La5Ge3Se (P63/mcm, #193) / r2SCAN / mean Bader charge (La): 1.39 e / mean Bader charge (Ge): -1.88 e / mean Bader charge (Se): -1.32 e
gadolinium arsenide (Fm-3m, #225) / PBEsol / resistivity at 300 K: 33.0 μΩ cm